First-principles data

r2SCAN gives Sc2Ti2N3 in C2/m a ρ(300 K) for 8 nm × 8 nm wire (r2SCAN, SOC-corrected where applicable) of 54.0 μΩ·cm, an electron transport relaxation time τ_tr at 300 K (Drude model, r2SCAN, incl. any SOC correction) of 15.6 fs, a Ziman resistivity ρ_e-ph at T = 77 K (r²SCAN plus SOC correction, if any) of 1.95 μΩ·cm, an unscreened plasma frequency (r2SCAN, spin-orbit corrected where applicable) of 2.65 eV, a phonon-limited TCR at 300 K (r2SCAN, including any SOC correction) of 0.481 % per K and a maximum-to-minimum directional resistivity ratio from r2SCAN with any spin-orbit coupling correction of 1.82. r2SCAN+rVV10 predicts that CsTa4S8 in R-3m, #166 has an ε_1 at 633 nm of -0.73 and an imaginary part of the dielectric function at 633 nm of 2.5. LDA predicts that KLiSnS2 in C2/m, #12 has a conduction-band effective mass of 0.32 m_e. r2SCAN with HSE06 band edges gives LaNbO4 (lanthanum niobate) in I41/a, #88 a p-type doping limit above the VBM of 1.26 eV.